DFT results

We ran r2SCAN meta-GGA on Na4Te2CO3 in P-6m2 and found that its mass per unit volume is 3.22 g/cm³, its decomposition energy ΔEd (compound minus competing phases) is 39 meV atom⁻¹ and its cohesive energy is 3.93 eV atom⁻¹.

We ran DFT (PBEsol) on KNaB2O4 in R32 (remark: without LO-TO splitting) and found that its highest optical phonon frequency at Γ is 1539 cm⁻¹.

We ran HSE06 hybrid DFT on Hf3Ag2O7 in P63 and found that its calculated smallest direct gap is 3.70 eV, its bandgap calculated with spin–orbit coupling (SOC) is 3.65 eV, its mass per unit volume is 9.32 g/cm³ and its decomposition energy ΔEd (compound minus competing phases) is 176 meV atom⁻¹.

When SnAg2Cs2Te4 in Ibam is calculated with HSE06 hybrid DFT, the calculated smallest direct gap is 1.62 eV.

We ran DFT (PBE) on AlV2Ti in P42/mmc and found that its average volume per atom is 14.8 Å³/atom.

We ran DFT (PBE) on Cu2LaO4 in C2/c and found that its average volume per atom is 12.4 Å³/atom.

When Mo3Zn2O8 in P3m1 is calculated with r2SCAN meta-GGA, the magnetization M is 0.00 μB/atom.

When FeY2NaO6 in P21/c is calculated with DFT (PBE), the site magnetic moment (max.) is 2.21 μB, the magnetisation μ0M is 0.00 T and the FM stabilisation energy against the most favourable competing order is -5.5 meV per magnetic atom.

When UNaO3Br in Cmcm (without spin polarization) is calculated with r2SCAN meta-GGA, the mass per unit volume is 5.58 g/cm³ and the cohesive energy is 5.47 eV atom⁻¹.

We ran r2SCAN meta-GGA on Ti2Mo3S10 in P3m1 and found that its mass per unit volume is 4.03 g/cm³, its decomposition energy ΔEd (compound minus competing phases) is 32 meV atom⁻¹, its cohesive energy is 4.86 eV atom⁻¹ and its total density of states (TDOS) at EF is 0.09 per eV per atom.

When SiBiPo3 in R-3 is calculated with HSE06 hybrid DFT, the calculated E_gap is 0.19 eV.

We ran r2SCAN+rVV10 on Ge2P2S6 in C2/m and found that its average volume per atom is 22.4 Å³/atom.